Simulation summary

When holes in the valence band of HoAuGe (P63mc, No. 186) is calculated with HSE, the Seebeck coefficient at 300 K (doping 1e+18 per cm³) is -23 μV/K, the Seebeck coefficient at 300 K (doping 1e+19 per cm³) is -22 μV/K and the Seebeck coefficient at 300 K (doping 1e+20 per cm³) is -8 μV/K.